First-principles data

DFT (r2SCAN) predicts that TiTaRhAu (P4mm) (remark: metallic, and in good metals electrons carry most of the heat) has a bulk over shear modulus of 2.66, a longitudinal sound speed of 4.60 km/s, a transverse sound speed of 2.30 km/s, a mean sound speed of 2.59 km/s, a Debye temperature of 303 K and a minimum lattice thermal conductivity of 0.80 W/(m K).
DFT (r2SCAN) predicts that NbV2In (P4/mmm) (remark: metallic, and in good metals electrons carry most of the heat) has a bulk over shear modulus of 1.59, a longitudinal sound speed of 5.29 km/s, a transverse sound speed of 3.09 km/s, a mean sound speed of 3.43 km/s, a Debye temperature of 396 K and a minimum lattice thermal conductivity of 0.96 W/(m K).
DFT (r2SCAN) predicts that orthorhombic K2LiGaAs2 (Cmce) has a bulk over shear modulus of 1.43, a longitudinal sound speed of 4.00 km/s, a transverse sound speed of 2.40 km/s, a mean sound speed of 2.66 km/s, a Debye temperature of 272 K and a minimum lattice thermal conductivity of 0.58 W/(m K).
DFT (r2SCAN) predicts that tetragonal Ti3Pd5 (P4/mmm) (remark: metallic, and in good metals electrons carry most of the heat) has a bulk over shear modulus of 3.65, a longitudinal sound speed of 5.14 km/s, a transverse sound speed of 2.30 km/s, a mean sound speed of 2.60 km/s, a Debye temperature of 311 K and a minimum lattice thermal conductivity of 0.88 W/(m K).
r2SCAN+rVV10 predicts that monoclinic C8H17NO2 (P21) has a bulk over shear modulus of 2.03, a longitudinal sound speed of 4.65 km/s, a transverse sound speed of 2.54 km/s, a mean sound speed of 2.83 km/s, a Debye temperature of 432 K and a minimum lattice thermal conductivity of 1.4 W/(m K).
DFT (r2SCAN) gives pseudo-orthorhombic CAS2 a bulk over shear modulus of 1.73, a longitudinal sound speed of 7.12 km/s, a transverse sound speed of 4.07 km/s, a mean sound speed of 4.52 km/s, a Debye temperature of 570 K and a minimum lattice thermal conductivity of 1.5 W/(m K). In the lab, CaAl2Si2O8 (Ca-feldspar, P-1) shows a transverse speed of sound of 3.75 km/s. In the lab, CaAl2Si2O8 (P-1) shows a Debye temperature of 546 K (298 K, from elastic constants). In the lab, CaAl2Si2O8 (plagioclase, P-1) shows a longitudinal speed of sound of 7.29 km/s (polycrystal).
DFT (r2SCAN) predicts that tetragonal Sc4NiIn3 (P4/mmm) (remark: metallic, and in good metals electrons carry most of the heat) has a bulk over shear modulus of 1.87, a longitudinal sound speed of 4.82 km/s, a transverse sound speed of 2.69 km/s, a mean sound speed of 3.00 km/s, a Debye temperature of 325 K and a minimum lattice thermal conductivity of 0.75 W/(m K).
DFT (r2SCAN) gives orthorhombic Ca2Co2GaC (Immm) (remark: metallic, and in good metals electrons carry most of the heat) a bulk over shear modulus of 2.13, a longitudinal sound speed of 5.41 km/s, a transverse sound speed of 2.91 km/s, a mean sound speed of 3.25 km/s, a Debye temperature of 370 K and a minimum lattice thermal conductivity of 0.92 W/(m K).
DFT (r2SCAN) gives tetragonal Sr2MnS2F2 (P-4m2) a bulk over shear modulus of 1.80, a longitudinal sound speed of 5.17 km/s, a transverse sound speed of 2.92 km/s, a mean sound speed of 3.25 km/s, a Debye temperature of 359 K and a minimum lattice thermal conductivity of 0.84 W/(m K).
r2SCAN+rVV10 gives hexagonal ordered W0.75Mo0.25S2 (P-6m2) a bulk over shear modulus of 1.42, a longitudinal sound speed of 4.10 km/s, a transverse sound speed of 2.47 km/s, a mean sound speed of 2.73 km/s, a Debye temperature of 310 K and a minimum lattice thermal conductivity of 0.73 W/(m K).
DFT (r2SCAN) predicts that rhombohedral Rb2Cd(SeO3)2 (R-3m) has a bulk over shear modulus of 2.19, a longitudinal sound speed of 4.09 km/s, a transverse sound speed of 2.18 km/s, a mean sound speed of 2.43 km/s, a Debye temperature of 281 K and a minimum lattice thermal conductivity of 0.71 W/(m K).
r2SCAN+rVV10 predicts that monoclinic C10H15NO2S (P21) has a bulk over shear modulus of 2.07, a longitudinal sound speed of 3.63 km/s, a transverse sound speed of 1.96 km/s, a mean sound speed of 2.19 km/s, a Debye temperature of 318 K and a minimum lattice thermal conductivity of 1.0 W/(m K).